First-principles data

Q: What does GGA-PBEsol give for Sc3MgRu2 (space group P4/mmm)?
A: The mean energy of a set of vacancies is 1.94 eV.

Q: What does r²SCAN give for Ir2Pd (space group P-3m1)?
A: The mean energy of a set of vacancies is 1.42 eV.

Q: What does r²SCAN give for alpha-ThSi2-type LaSi2?
A: The mean energy of a set of vacancies is 0.81 eV.

Task: estimate the r²SCAN result for CoNi2 (space group Immm).
Answer: mean energy of a set of vacancies 1.73 eV

Q: What does r²SCAN give for Dy2Ni2Cu (space group Immm)?
A: The mean energy of a set of vacancies is 1.50 eV.

Task: estimate the r²SCAN result for FeBe3 (space group Pm-3m).
Answer: mean energy of a set of vacancies 1.88 eV

Q: What does r²SCAN give for Mn5Fe5Si6 (space group Amm2)?
A: The mean energy of a set of vacancies is 1.11 eV.

Q: What does r²SCAN give for Mg6Cu16Si7-type Nb6Ni16Ge7?
A: The mean energy of a set of vacancies is 1.13 eV.

Q: What does r²SCAN give for YPd2Si (space group Pnma)?
A: The mean energy of a set of vacancies is 1.50 eV.

Task: estimate the r²SCAN result for Zr2Ni3Al5 (space group R3m).
Answer: mean energy of a set of vacancies 0.57 eV

Task: estimate the r²SCAN result for Y2ZnSi3 (space group Imm2).
Answer: mean energy of a set of vacancies 1.02 eV